Calculated properties

V6MnFe in Pm-3
functional: r2SCAN
V 3d PDOS at EF (states/eV/V atom): 0.69
Mn 3d PDOS at EF (states/eV/Mn atom): 0.85
Fe 3d PDOS at EF (states/eV/Fe atom): 0.68

BiMn2Na3O6 in C2/m, monoclinic, under 10 GPa pressure
functional: HSE06
average volume per atom: 11 Å3/atom

IrTi3 in Fm-3m, cubic
functional: r2SCAN
per-atom electron population of the occupied Ti(3d) states: 2.9
mean energy of the filled titanium 3d states measured from the Fermi level: -1.75 eV
per-atom electron population of the occupied Ir(5d) states: 7.9
mean energy of the filled iridium 5d states measured from the Fermi level: -3.51 eV

Nb2CuSe4S2 in C2/m, monoclinic
functional: r2SCAN+rVV10
bulk modulus B0: 41 GPa